With PBEsol, we obtain for NiCo2Se4 [Fd-3m] a conventional cell volume of 918.5 Å³, a number of atoms in the cell of 56 and a volume per atom of 16.40 Å³.
With r2SCAN, we obtain for La3Zn2Ge2 [Immm] a volume of the unit cell (Z = 2) of 357.1 Å³.
With HSEsol, we obtain for Sc17GaTe9S18 [Imm2] a conventional cell volume (90 atoms) of 2184 Å³ and a volume per atom of 24.27 Å³.
Calculations on LaAsO4 [I41/a] with PET-OMAD-S (machine-learned potential) yield a unit-cell volume of 326.2 Å³ and a number of formula units Z of 4.
Calculations on LaRh6Ga12 [R-3m] with r2SCAN yield a cell volume V (hexagonal axes, 57 atoms) of 949.0 Å³.
Calculations on eta-Ti3N2 with PET-OMat-S (machine-learned potential) yield a volume of the conventional unit cell (hexagonal axes) of 170.1 Å³ and a number of atoms in the cell of 15.
Calculations on TiZr2S3Se3 [P3m1] with r²SCAN+D3(BJ) yield a unit-cell volume of 206.5 Å³ and a number of formula units Z of 1.
With GAM, we obtain for CsK3S2 [P-4m2] a conventional cell volume of 230.5 Å³ and a number of formula units Z of 1.
Calculations on MgHf3N4 [R-3m] with r2SCAN yield a volume of the unit cell (hexagonal axes, 24 atoms) of 273.4 Å³ and a volume per atom of 11.39 Å³.
With r2SCAN, we obtain for PdB [Fm-3m] a unit cell volume of 89.60 Å³ and a number of atoms in the cell of 8.
With r2SCAN, we obtain for HfZrPd6 [P63/mmc] a volume of the unit cell of 254.2 Å³, a number of formula units Z of 2 and a volume per atom of 15.89 Å³.
With r2SCAN, we obtain for TaCrCo [Amm2] a unit cell volume (24 atoms) of 316.8 Å³.